TaTiW<sub>4</sub> (No. 12); PET-MAD-S 1.6 (machine-learned potential); volume of the conventional unit cell (Z = 2) 195.8 Å³
Cr<sub>2</sub>O<sub>11</sub>Te<sub>4</sub> (No. 4); r²SCAN; unit cell volume 512.7 Å³; number of formula units Z 2
Pb6S2TeSe3 (C2); PET-MAD-S 1.6 (machine-learned potential); volume of the conventional unit cell (24 atoms) 709.6 Å³
Ge5S2Se2Te (R3m); PET-OMat-S (machine-learned potential); volume of the conventional unit cell (hexagonal axes) 709.4 Å³; number of atoms in the cell 30; volume per atom 23.65 Å³
K<sub>3</sub>MoS<sub>4</sub> (No. 217); PBEsol; volume of the unit cell (16 atoms) 440.5 Å³
KNaSe (P4/nmm); MACE-MPA-0 (machine-learned potential); unit cell volume (6 atoms) 177.1 Å³
Ba<sub>3</sub>InSb<sub>3</sub> (No. 12); BEEF-vdW; conventional cell volume 1177 Å³; number of formula units Z 4
AlN<sub>2</sub>Sc (No. 156); HSE06; conventional cell volume 44.88 Å³; number of formula units Z 1
CNRuTi (No. 186); PBEsol; unit cell volume 80.52 Å³; number of formula units Z 2; volume per atom 10.07 Å³
RhZn<sub>13</sub> (No. 12); HSEsol; unit cell volume 398.7 Å³; number of formula units Z 2
FeTe<sub>4</sub>Ti<sub>2</sub> (No. 12); r²SCAN+rVV10; volume of the conventional unit cell (14 atoms) 306.7 Å³
La4RhIrSe2 (P2/m); r²SCAN+rVV10; unit cell volume 219.2 Å³; number of formula units Z 1
TiSi2C3 (Pmm2); HSE06; volume of the conventional unit cell (12 atoms) 133.9 Å³; volume per atom 11.16 Å³
CrRu<sub>8</sub> (No. 139); r²SCAN; cell volume (Z = 2) 240.4 Å³
B<sub>2</sub>O<sub>4</sub>Ra (No. 12); r²SCAN+rVV10; unit cell volume 348.6 Å³; number of formula units Z 4
L21 Ru<sub>2</sub>SiTi; vdW-DF2; unit-cell volume (Z = 4) 229.1 Å³